Computed values

Calculations on PbSi5C6 [Pmm2] with r²SCAN yield a unit cell volume of 136.7 Å³ and a number of formula units Z of 1.

With SevenNet-0 (machine-learned potential), we obtain for K2CuGaCl6 [Fm-3m] a unit cell volume of 968.8 Å³ and a number of atoms in the cell of 40.

Calculations on Fe5Si2B [I4/mcm] with r²SCAN yield a unit cell volume (32 atoms) of 334.7 Å³ and a volume per atom of 10.46 Å³.

Calculations on GaAlN2 [R3m] with CHGNet 0.3.0 (machine-learned potential) yield a unit cell volume (hexagonal axes) of 133.9 Å³ and a number of formula units Z of 3.